{"compound": "ordered Cd0.6Zn0.4Se0.2S0.6Te0.2", "space_group": "No. 8", "method": "SevenNet-l3i5 (machine-learned potential)", "speed of sound (shear waves, polycrystal) [km/s]": 1.885, "Debye temperature Θ_D from the average sound velocity [K]": 212.9}
{"compound": "Ga2CuAsTe2", "space_group": "No. 119", "system": "Mg replacing Cu (Mg_Cu)", "method": "r2SCAN+rVV10 with HSE06 band edges", "trap level E_t − E_v (+1/0) [eV]": 0.93, "donor ionization energy (+1/0) [eV]": 0.01}
{"compound": "AgPd4Ni", "space_group": "No. 123", "method": "DFT (r2SCAN)", "magnetization M [μB per atom]": 0.30}
{"compound": "CaNi2O3(O2)", "space_group": "Pmmn", "method": "DFT (r2SCAN)", "volume per atom [Å^3/atom]": 12.8}
{"compound": "PdCuAs", "space_group": "No. 216", "method": "hybrid DFT (HSE06)", "wavenumber of the lowest-lying optical phonon at the Brillouin zone centre (negative if imaginary) [cm^-1]": 126.6}
{"compound": "NiCo7Ge16", "space_group": "No. 225", "method": "DFT (r2SCAN)", "bulk modulus K [GPa]": 139}
{"compound": "SnAl5Sr3Ba2", "space_group": "No. 187", "method": "DFT (r2SCAN)", "interband part of Im ε(ω) at a photon energy of 3 eV": 13, "interband part of Im ε(ω) at a photon energy of 5 eV": 4.4}
{"compound": "ordered Mg0.25Hg0.75Te", "space_group": "No. 121", "method": "r2SCAN+rVV10", "E_form [eV per atom]": -0.36}